[r2SCAN shifted to the HSE06 gap] Ba₂PdCrO₆ in P3̄m1: ordinary refractive index at 589 nm = 2.16, index of refraction along c at a wavelength of 589 nm = 2.58
[r2SCAN shifted to the HSE06 gap] MgTaF₆ in P1̄: n(589 nm) at 25° from the b axis = 1.49, n(589 nm) nearly ⊥ ab = 1.49, real part of the refractive index at 589 nm with the electric field 5° off the a axis = 1.50
[r2SCAN+rVV10 shifted to the HSE06 gap] Sr3InAs3 in Pnma: n (E ∥ a, λ = 589 nm) = 3.46, refractive index along the b axis at 589 nm = 3.27, index of refraction along c at a wavelength of 589 nm = 3.49
[r2SCAN+rVV10 shifted to the HSE06 gap] Cs₂Hf(BO₃)₂ in R3̄m: ordinary refractive index at 589 nm = 1.80, index of refraction along c at a wavelength of 589 nm = 1.72
[r2SCAN+U shifted to the HSE06 gap] Fr₂LiCoF₆ in C2/m: n at 589 nm along the indicatrix axis 28° from the crystallographic c axis = 1.59, refractive index along the b axis at 589 nm = 1.60, real part of the refractive index at 589 nm with the electric field 47° off the a axis = 1.62
[r2SCAN shifted to the HSE06 gap] caustic soda (NaOH) in Pbcm: n (E ∥ a, λ = 589 nm) = 1.52, refractive index along the b axis at 589 nm = 1.51, index of refraction along c at a wavelength of 589 nm = 1.50 [experiment: NaOH (orthorhombic, Cmcm): refractive index 1.457 (at 589 nm, least principal value)]
[r2SCAN+rVV10 shifted to the HSE06 gap] bismuth tellurium chloride (BiTeCl) in P6₃mc: ordinary refractive index at 589 nm = 3.67, index of refraction along c at a wavelength of 589 nm = 3.14
[r2SCAN+rVV10 shifted to the HSE06 gap] GeTaF₇ in P2₁/m: n(589 nm) nearly ⊥ ab = 1.68, real part of the refractive index at 589 nm with the electric field 6° off the a axis = 1.71, refractive index along the b axis at 589 nm = 1.73
[r2SCAN shifted to the HSE06 gap] Sr(OH)I in Pnma: n (E ∥ a, λ = 589 nm) = 1.92, refractive index along the b axis at 589 nm = 1.94, index of refraction along c at a wavelength of 589 nm = 1.89
[r2SCAN+U+rVV10 shifted to the HSE06 gap] KMn2PdBr8 in P-1: n at 589 nm along the indicatrix axis 52° from the crystallographic c axis = 2.12, n at 589 nm along the indicatrix axis 41° from the crystallographic c axis = 2.00, n(589 nm) at 31° from the b axis = 2.47
[r2SCAN shifted to the HSE06 gap] CsBaSiO₃(OH) in P2₁: n (E ∥ a, λ = 589 nm) = 1.65, refractive index along the b axis at 589 nm = 1.65, index of refraction at 589 nm for light polarized perpendicular to the ab-plane = 1.67
[r2SCAN shifted to the HSE06 gap] LaAgOSe in P4/nmm: ordinary refractive index at 589 nm = 2.80, index of refraction along c at a wavelength of 589 nm = 2.77
[r2SCAN shifted to the HSE06 gap] Sr₄Hf₃O₁₀ in I4/mmm: ordinary refractive index at 589 nm = 1.95, index of refraction along c at a wavelength of 589 nm = 1.96
[r2SCAN+rVV10 shifted to the HSE06 gap] C6H5AsN2S2 in P-1: n at 589 nm along the indicatrix axis 33° from the crystallographic c axis = 2.04, n(589 nm) at 45° from the b axis = 2.13, real part of the refractive index at 589 nm with the electric field 48° off the a axis = 2.56
[r2SCAN shifted to the HSE06 gap] Cs2SrThO4 in P2/m: n at 589 nm along the indicatrix axis 42° from the crystallographic c axis = 1.87, refractive index along the b axis at 589 nm = 1.90, real part of the refractive index at 589 nm with the electric field 24° off the a axis = 1.92
[r2SCAN shifted to the HSE06 gap] Ag₄ClF₃ in Pmmn: n (E ∥ a, λ = 589 nm) = 2.04, refractive index along the b axis at 589 nm = 2.03, index of refraction along c at a wavelength of 589 nm = 2.04
[r2SCAN shifted to the HSE06 gap] Ca₄Cu₃Zn₂P₅ in P6₃/mmc: ordinary refractive index at 589 nm = 3.88, index of refraction along c at a wavelength of 589 nm = 3.56
[r2SCAN+U shifted to the HSE06 gap] K₃LiCr₂Cl₉ in P3̄m1: ordinary refractive index at 589 nm = 1.56, index of refraction along c at a wavelength of 589 nm = 1.37